* AgCo3(HPO4)2(PO4) in C2/c: r2SCAN+U unit cell volume 866.9 Å³, number of formula units Z 4
* neodymium boride NdB6 in Pm-3m: revPBE unit cell volume 71.75 Å³, number of atoms in the cell 7
* KCsClI in P4/mmm: PBEsol+D3 unit cell volume 177.8 Å³, number of formula units Z 1
* Ti2InN in R-3m: DFT (r2SCAN) unit cell volume (hexagonal axes) 172.1 Å³, number of formula units Z 3
* Cr-Mn-Cu compound Cr10MnCu in C2/m: r2SCAN+rVV10 (remark: doubtful) unit cell volume 323.3 Å³, number of atoms in the cell 24
* tetragonal MoO2: DFT (PBEsol) unit cell volume 67.49 Å³, number of formula units Z 2
* Au2GeS3 in Cc: DFT (PBEsol) unit cell volume 517.3 Å³, number of atoms in the cell 24
* La-Pb compound La4Pb3 in I-43d: DFT (PBEsol) unit cell volume (Z = 4) 930.8 Å³